compound  space group  case  expt.  functional  remark  result
CaMg2AsP  P3m1  at 300 K  -  r2SCAN  -  cubic anharmonic force as a percentage of the harmonic force at classical thermal displacements 18; percent 4-phonon contribution to τ⁻¹ of heat-carrying phonons 6; percentage of lattice thermal conductivity from wave-like tunnelling 1
B1 lanthanum nitride  -  -  Debye temperature = 300 K (B1, calorimetric, computed per mole of metal atoms only, low-temperature specific heat)  revTPSS  -  longitudinal sound speed 5.67 km/s; transverse sound speed cT 3.22 km/s; characteristic Debye temperature Θ 402 K
TiV2Mo  Fm-3m  -  -  r2SCAN+rVV10  -  D(E) averaged from about 0.2 eV below to about 0.2 eV above EF 1.704 states/eV per atom; mean carrier speed at the Fermi energy 3.655 10⁵ m/s
Cr3Rh5  Amm2  -  -  r2SCAN  -  C11 403 GPa; C12 98.7 GPa; C13 112 GPa; C22 383 GPa; C23 137 GPa; C33 390 GPa
P4/mmm NbIr(100) on Fm-3m Mg2Ge(111)  -  -  -  r2SCAN+rVV10  this method failed a lab check: work of separation  work of separation per unit area 3.02 J m⁻²
Zr2NS  P6_3/mmc  -  -  PBEsol  -  lowest ω_opt(Γ) (< 0 if imaginary) 105.7 1/cm; basal-plane ρe-ph at room temperature 16.24 μΩ·cm; ρc (phonon-limited, 300 K) 37.71 μΩ·cm; electron-phonon coupling constant λ 0.513; electronic mean free path at room temperature 6.075 nm
Zr3S  Cmcm  -  -  r2SCAN  -  C44 56.9 GPa; C55 77.7 GPa; C66 63.1 GPa
Cr2Se9  C2/c  -  -  r2SCAN+rVV10  -  formation energy per atom -0.22 eV/atom